[HSE06] Zr4WGe3 (I4/mcm): volume of the unit cell = 585.4 Å³, number of atoms in the cell = 32, volume per atom = 18.30 Å³
[rev-vdW-DF2] ScGe2SbTe5 (P3m1): volume of the unit cell (Z = 1) = 262.1 Å³
[MACE-MPA-0 (machine-learned potential)] Bi4As2TeSe3 (Cm): unit cell volume = 603.2 Å³, number of formula units Z = 2
[PBEsol] BiSbTe3 (P21/m): unit cell volume (10 atoms) = 345.8 Å³, volume per atom = 34.58 Å³